DFT results

Formula & Space group & Case & Method & Remark & Result \\
\hline
alpha-quartz SiO2 & P3221, No. 154 & pair made of an interstitial Na atom and substitutional B on the Si site & r2SCAN & the host may rearrange around B_Si–Na_i(-2); some electrons of B_Si–Na_i(-2) may be the host's own & ε(2−/0) − Ev 6.58 eV \\
3R-WSe2 & - & substitutional Ni on the W site & r2SCAN+rVV10 with HSE06 band edges & - & ε(0/+) − Ev 0.20 eV; Ec − ε(0/+) 1.34 eV; ε(−/0) − Ev 0.65 eV; Ec − ε(−/0) 0.89 eV; ε(2−/−) − Ev 1.05 eV; Ec − ε(2−/−) 0.49 eV \\
cubic ZnTe & - & substitutional Ni on the Zn site & HSE06 & - & ε(−/0) − Ev 1.05 eV; Ec − ε(−/0) 1.27 eV \\
PdSeO4 & C2/c, No. 15 & interstitial H atom & HSE06 & further charges may be stable & ε(−/+) − Ev 1.51 eV; Ec − ε(−/+) 1.79 eV \\
monoclinic ZrO2 & P21/c, No. 14 & pair made of substitutional N on the O site and substitutional Ge on the Zr site & PBE0 & Ge_Zr–N_O(+5) has rearranged away from the named sites & ε(4+/5+) − Ev 1.16 eV \\
Mg6SeS5 & C2/m & Al on Mg's site, site 8j at 0.24 0.33 0.75 & HSE06 & - & ε(0/+) − Ev 3.14 eV; Ec − ε(0/+) 0.40 eV; ε(−/0) − Ev 3.16 eV; Ec − ε(−/0) 0.38 eV \\
c-Si & - & pair made of an interstitial Co atom and a substitutional C dopant & HSE06 & - & ε(0/+) − Ev 0.53 eV; Ec − ε(0/+) 0.61 eV \\
BaAl4S7 & Pmn21 & Al vacancy, site 4b at 0.25 0.18 0.42 & r2SCAN with HSE06 band edges & - & ε(2+/3+) − Ev 0.28 eV; Ec − ε(2+/3+) 3.88 eV; ε(+/2+) − Ev 0.69 eV; Ec − ε(+/2+) 3.46 eV; ε(−/+) − Ev 1.38 eV; Ec − ε(−/+) 2.77 eV \\
MgCu2SiSe2S2 & Fmm2, No. 42 & substitutional P on the Si site & r2SCAN with HSE06 band edges & - & ε(0/+) − Ev 1.37 eV; Ec − ε(0/+) 1.04 eV; ε(−/0) − Ev 1.61 eV; Ec − ε(−/0) 0.80 eV \\
Ca2AgBiS4 & Fmm2 & V on Ca's site & HSE06 & - & ε(0/+) − Ev 0.27 eV; Ec − ε(0/+) 1.04 eV \\
Li4P2S6 & P-3m1, No. 164 & substitutional F on the S site, Wyckoff site 6i, x = 0.44, y = 0.56, z = 0.75 & HSE06 & - & ε(−/+) − Ev 1.66 eV; Ec − ε(−/+) 2.07 eV \\
InScAg2O4 & P-3m1, No. 164 & interstitial H atom & HSE06 & - & ε(0/+) − Ev 2.13 eV; Ec − ε(0/+) 0.05 eV \\
Ca2ZrO4 & Pbam & Nb on Zr's site & HSE06 & - & ε(0/+) − Ev 3.78 eV; Ec − ε(0/+) 1.69 eV; ε(−/0) − Ev 5.13 eV; Ec − ε(−/0) 0.33 eV \\
delafossite AlCuO2 & R-3m, No. 166 & substitutional Si on the Al site & HSE06 & - & ε(0/+) − Ev 3.36 eV; Ec − ε(0/+) 0.12 eV \\
ordered Cd0.2Zn0.8Se0.8S0.2 & Imm2, No. 44 & substitutional In on the Cd site & HSE06 & further charges may be stable & ε(0/+) − Ev 2.28 eV; Ec − ε(0/+) 0.02 eV \\
CdAg2SiTe4 & I-42m, No. 121 & substitutional Sr on the Ag site & HSE06 & - & ε(0/+) − Ev 1.10 eV; Ec − ε(0/+) 0.01 eV \\